First-principles data

Task: estimate the dielectric-dependent PBE0 result for an a-Ti0.8Y0.2O1.9/single-layer WSe2 gate stack (remark: a learned potential made the glass; this method failed its lab check).
Answer: calculated insulator gap 4.925 eV